{"compound": "As33Sb26Se41 glass", "method": "DFT (r2SCAN)", "remark": "a learned potential made the glass", "dielectric constant κ (static)": 22.399}
{"compound": "amorphous Ge33Te41S26", "method": "DFT (r2SCAN)", "remark": "a learned potential made the glass", "dielectric constant κ (static)": 14.6}
{"compound": "amorphous Ti62Si38 oxide", "method": "DFT (r2SCAN)", "remark": "a learned potential made the glass", "dielectric constant κ (static)": 12.668}
{"compound": "78.8ZnO–18.2In2O3–3Ga2O3 glass (mol%)", "method": "DFT (r2SCAN)", "remark": "a learned potential made the glass", "dielectric constant κ (static)": 13.232}
{"compound": "amorphous Hf70Zr19Nb11 oxide", "method": "DFT (r2SCAN)", "remark": "a learned potential made the glass", "dielectric constant κ (static)": 22.2}
{"compound": "amorphous Hf77Si23 oxynitride with 25% N", "method": "DFT (r2SCAN)", "remark": "a learned potential made the glass", "dielectric constant κ (static)": 17.434}
{"compound": "74.7HfO2–14.9Ta2O5–10.3SiO2 glass (mol%)", "method": "DFT (r2SCAN)", "remark": "a learned potential made the glass", "dielectric constant κ (static)": 17.354}
{"compound": "amorphous In68Mg18Al14 oxide", "method": "DFT (r2SCAN)", "remark": "a learned potential made the glass", "dielectric constant κ (static)": 13.583}
{"compound": "81SiO2–10.7Al2O3–8.3P2O5 glass (mol%)", "method": "DFT (r2SCAN)", "remark": "a learned potential made the glass", "dielectric constant κ (static)": 4.075}
{"compound": "Hf0.79Y0.21O0.832N0.709 glass", "method": "DFT (r2SCAN)", "remark": "a learned potential made the glass", "dielectric constant κ (static)": 23.266}
{"compound": "Ge15Se75Te10 glass", "method": "DFT (r2SCAN)", "remark": "a learned potential made the glass", "dielectric constant κ (static)": 9.960}
{"compound": "amorphous Al37Ca32B31 oxynitride with 7% N", "method": "DFT (r2SCAN)", "remark": "a learned potential made the glass", "dielectric constant κ (static)": 8.853}
{"compound": "76.7SiO2–11.1B2O3–12.2ZnO glass (mol%)", "method": "DFT (r2SCAN)", "remark": "a learned potential made the glass", "dielectric constant κ (static)": 4.411}
{"compound": "amorphous N34H33Si33 at 2.210 g/cm³", "method": "DFT (r2SCAN)", "remark": "a learned potential made the glass", "dielectric constant κ (static)": 6.023}
{"compound": "Hf0.47Si0.24La0.17Y0.12O1.54N0.21 glass", "method": "DFT (r2SCAN)", "remark": "a learned potential made the glass", "dielectric constant κ (static)": 16.495}
{"compound": "amorphous Si46Al33Ge21 oxide", "method": "DFT (r2SCAN)", "remark": "a learned potential made the glass", "dielectric constant κ (static)": 5.729}
{"compound": "amorphous Ta95La5 oxide", "method": "DFT (r2SCAN)", "remark": "a learned potential made the glass", "dielectric constant κ (static)": 20.844}
{"compound": "88.9SnO2–7.2In2O3–3.9Ga2O3 glass (mol%)", "method": "DFT (r2SCAN)", "remark": "a learned potential made the glass", "dielectric constant κ (static)": 15.8}
{"compound": "Si40H30N30 glass (1.985 g/cc)", "method": "DFT (r2SCAN)", "remark": "a learned potential made the glass", "dielectric constant κ (static)": 6.543}
{"compound": "amorphous Ta72Zr20Ti8 oxide", "method": "DFT (r2SCAN)", "remark": "a learned potential made the glass", "dielectric constant κ (static)": 21.0}
{"compound": "amorphous Ta84Al16 oxide", "method": "DFT (r2SCAN)", "remark": "a learned potential made the glass", "dielectric constant κ (static)": 15.792}
{"compound": "94.2HfO2–5.8Ta2O5 glass (mol%)", "method": "DFT (r2SCAN)", "remark": "a learned potential made the glass", "dielectric constant κ (static)": 20.587}
{"compound": "66HfO2–23BaO–11ZrO2 glass (mol%)", "method": "DFT (r2SCAN)", "remark": "a learned potential made the glass", "dielectric constant κ (static)": 17.561}
{"compound": "Hf0.8Si0.12Y0.08O1.106N0.57 glass", "method": "DFT (r2SCAN)", "remark": "a learned potential made the glass", "dielectric constant κ (static)": 21.242}